Computed values

BaAl2SiO6 in No. 1 by r2SCAN => net magnetic moment 0.00 μB/formula unit
MnFe3Si4 in No. 146 by r2SCAN => magnetic moment 5.16 μB per formula unit
CsBaRu2Ir2As4 in P-4m2 by r2SCAN => net moment 0.00 μB/formula unit
Nb5C4 in No. 87 by r2SCAN => total spin moment per formula unit 0.00 μB
bismuth nickel manganese oxide in No. 15 by r²SCAN+U => net moment per formula unit 5.0 μB
L12 FeNi3 in Pm-3m by r2SCAN => total spin moment per formula unit 5.33 μB
Rb3TlSi2F12 in No. 115 by PBE => magnetic moment 0.00 μB per formula unit
HfAu2 in No. 139 by optB86b-vdW => total magnetic moment 0.00 μB per formula unit